First-principles data

1. Y2ZrP3 [Fmmm]: HISS+SOC volume 20.9 Å³ per atom
2. ordered Sn0.25Si0.375Ge0.375 [Pm]: BEEF-vdW volume 25.5 Å³ per atom
3. AuLa [P6_3/mmc]: hybrid DFT (HSE06) volume 30.7 Å³ per atom
4. Hf3SiN [Cmcm]: DFT (r2SCAN) volume 15.8 Å³ per atom
5. Mo4SSe3Te4 [Cm], pressure: 6 GPa: rev-vdW-DF2 volume 20.5 Å³ per atom
6. AuRu2Ta [P4/mmm]: DFT (r2SCAN) volume 15.1 Å³ per atom
7. SnCo2Sc2 [Cmmm]: DFT (r2SCAN) volume 17.5 Å³ per atom
8. NiVBaP2 [I-4m2], biaxial ε_∥ = +1%, (001) plane: DFT (PBEsol) volume 18.8 Å³ per atom
9. CaSiP2O8 [P-3]: DFT (r2SCAN) volume 10.7 Å³ per atom
10. InZn16Y2 [R3m]: DFT (r2SCAN) volume 15.9 Å³ per atom
11. VAl2O4 [Cmcm]: r2SCAN+U volume 9.6 Å³ per atom
12. ScAuBa2O4 [P4/mmm]: DFT (r2SCAN) volume 17.7 Å³ per atom